Computed values

| Formula | Space group | System | Theory | Remark | Result |
|---|---|---|---|---|---|
| Co7Ru | #225 | - | r²SCAN | - | Co 3d contribution to N(EF) in states per eV per Co atom 0.55; Ru 4d contribution to N(EF) in states per eV per Ru atom 0.50 |
| Fe6NiIr | #65 | - | r²SCAN | - | volume per atom 12.2 A^3/atom |
| Mn2FeGa | #225 | V_{Mn}^{0} center, supercell size: 32 atoms | mBEEF | - | average DOS within approximately ±0.4 eV of the Fermi level 0.706 states/eV per atom; spin polarisation of the electronic states near the Fermi level 10.85 %; net μ_spin per cell 60.89 μ_B; highest spin magnetic moment among all atomic sites 3.425 μ_B |
| ScZr2In | P4/mmm | - | r²SCAN | - | theoretical density 6.33 g/cm^3; decomposition energy (negative if stable) 40 meV atom⁻¹; atomization energy per atom 4.74 eV/atom; electronic DOS g(EF) 0.89 per eV per atom |
| KSrP | #216 | - | MS2 | - | formation energy from the elements -0.74 eV/atom |
| Sr2Pt3O8 | #166 | for T = 600 K | r²SCAN | - | median mean free path Λ of thermal energy carriers 42 nm; median velocity of the phonons responsible for heat conduction 2.6 km/s; median phonon lifetime (heat-carrying modes) 15 ps |
| NH4RbBr2 | #141 | - | r²SCAN | - | formation energy from the elements -0.91 eV/atom |
| Na2O | Fm-3m | at 300 K | r²SCAN | - | median mean free path Λ of thermal energy carriers 18 nm; median velocity of the phonons responsible for heat conduction 3.9 km/s; median phonon lifetime (heat-carrying modes) 4.5 ps |
| MoRh5Pt6 | Immm | - | r²SCAN | - | colour parameter L* 90; CIELAB a* 0.00; CIELAB b* 1; CIE 1976 a,b chroma 1 |
| δ-tungsten mononitride | #187 | - | r²SCAN | - | average Bader volume per W atom 11.3 Å^3; average Bader volume per N atom 9.0 Å^3 |
| B4 zinc oxide | - | F_{O} center | HSE06 | further charges may be stable | (+1/0) defect level below the bottom of the conduction band 0.03 eV |
| Sr3CaRhO6 | #167 | - | r²SCAN | - | energy above hull (E_hull) 0.0 meV atom⁻¹; atomization energy per atom 5.31 eV/atom; theoretical density 5.35 g/cm^3 |
| CuFeAlO4 | P4122 | at 600 K | r2SCAN+U | - | cutoff frequency for 50% of the phonon heat transport 58 cm-1; cutoff frequency for 90% of the phonon heat transport 234 cm-1 |
| ordered RhSb0.5As0.5 | #26 | - | r²SCAN | - | Vzz at the Sb nucleus -11.8 ×10²¹ V/m²; EFG asymmetry parameter η at the Sb site 0.95; magnitude of the Sb quadrupole coupling constant 155 MHz; highest pure quadrupole resonance frequency of antimony 41.5 MHz; Vzz at the As nucleus 15.2 ×10²¹ V/m²; EFG asymmetry parameter η at the As site 0.40 |
| Li11Nb12O36 | #1 | - | r2SCAN shifted to the HSE06 gap | - | calculated absorption onset relative to the band gap 0.45 eV; optical absorption edge at 10 μm⁻¹ (direct transitions only) 5.52 eV; direct absorption coefficient at 589 nm 0.00 per μm; ideal solar cell efficiency η (thickness L = 0.5 μm, direct absorption) 6.5 % |
| Cu2Al2SeS3 | #6 | - | optPBE-vdW | - | formation energy from the elements -0.78 eV/atom |
| Zn4P6ON12 | I-43m | - | r²SCAN | - | highest polar longitudinal optical phonon frequency 1156 cm-1 |
| ZrRhGa | #194 | - | r²SCAN | - | imaginary part of the dielectric constant due to interband transitions at 3 eV 16; imaginary part of the dielectric constant due to interband transitions at 5 eV 8.3 |
| Sr2LaPtO6 | #14 | - | HSE06 | - | electronic part of the relative permittivity (εel) 5.99; index of refraction 2.45; birefringence 0.302; sub-bandgap reflectance 0.176; electronic dipole polarizability 22.1 Å³ per formula unit |
| Ag2TeF6 | #136 | - | r²SCAN | - | conduction-band density-of-states effective mass 5.2 mₑ; electron effective density of states (Nc) at 300 K 3e+20 per cm³; energy separation to the next conduction band 0.00 eV; mh 2.4 mₑ; mh* (DOS) 5.6 mₑ; effective density of states in the valence band at 300 K 3.3e+20 per cm³ |
| Nb4C3As | #194 | - | r²SCAN | - | reflectance at 450 nm 56 %; reflectance at 550 nm 61 %; reflectance at 633 nm 65 %; reflectance at 650 nm 65 % |
| cesium nickel ferrocyanide (Cs2NiFe(CN)6) | #225 | - | r²SCAN | - | energy above hull (E_hull) 12 meV atom⁻¹; atomization energy per atom 5.52 eV/atom; theoretical density 3.35 g/cm^3 |
| Mn4FeIr3 | #139 | - | r²SCAN | without LO-TO splitting | highest optical phonon frequency at Γ 285 cm-1 |
| Ca2Pd3Pt | #166 | - | r²SCAN | - | volume per atom 18.7 A^3/atom |